Simulation summary

The Ti_{Bi} defect in Al₂BiLaO₆ (space group #44) (1 of 4 replaced) was studied in PET-OMat-S (machine-learned potential), where its substitution energy equals -2.9 eV. The Mg_{Sn} defect in ordered Ti₂CGe₀.₅Sn₀.₅ (space group #187) (1 of 4 replaced) was studied in BEEF-vdW (remark: doubtful), where its substitution energy equals 0.3 eV. The Mg_{Pd} defect (site 1 of 2) in D022 Pd₃Ta (1 of 27 replaced) was studied in r2SCAN+SOC, where its substitution energy equals 0.6 eV. Within PBEsol, the Si_{C} defect in tetragonal C₂Y (space group #139) (1 of 16 replaced) (remark: doubtful: this method may have relaxed the cell to another structure than the given one) is found to have a substitution energy of 1.1 eV. Within r2SCAN, the Pt_{Hg} defect in stannite-type Cu₂GeHgS₄ (1 of 4 replaced) is found to have a substitution energy of 0.8 eV. As substituting for S (site 6 of 6) in Mo3ReS6Te2 (space group P1) (1 in 12) was studied in PET-OMAD-S (machine-learned potential) (remark: doubtful: it includes the strain energy of another functional's geometry), where its substitution energy equals 0.8 eV. Within LDA, the Bi_{Si} defect in Cu₃Si (space group #12) (1 of 8 replaced) (remark: doubtful: it includes the strain energy of another functional's geometry) is found to have a substitution energy of 2.0 eV. The Pb_{In} defect (12-fold site) in CaIn₅Zn (space group #123) (1 of 20 replaced) was studied in optB88-vdW (remark: doubtful: it includes the strain energy of another functional's geometry), where its substitution energy equals 0.0 eV. The Rh_{Pb} defect in pyrite-type O₂Pb (1 of 8 replaced) was studied in r2SCAN+rVV10, where its substitution energy equals 1.0 eV. Within vdW-DF3-opt1, the Te_{Ti} defect in 1T-Se₂Ti (1 of 9 replaced) is found to have a substitution energy of 4.2 eV. In substituting for Sn in Hf2SnS3Se3 (space group P3m1) (1 in 4) was studied in rVV10, where its substitution energy equals 0.4 eV. Within PET-OMat-S (machine-learned potential), the Si_{P} defect (site 2 of 2) in Al₇As₃P₄ (space group #146) (1 of 12 replaced) is found to have a substitution energy of 2.2 eV. The Cr_{Ru} defect in Al₆Ru (space group #63) (1 of 4 replaced) was studied in HSE06 (remark: doubtful), where its substitution energy equals 2.9 eV. Within r2SCAN, V substituting for Zr in Zr3Zn3N (space group Fd-3m) (1 in 12) is found to have a substitution energy of 1.1 eV. Within PBEsol, the W_{Mo} defect (next to 6 Se) in a sheet of Mo₂NbSe₄Te₂ (1 of 6 replaced) (remark: doubtful: the cells may differ in a second way, such as a distortion that only some of them made, so their differences needn't come from the stated change) is found to have a substitution energy of 0.4 eV. Within HSE06, the Br_{O} defect (site 1 of 3) in CrFO₄Y (space group #12) (1 of 16 replaced) is found to have a substitution energy of 1.6 eV.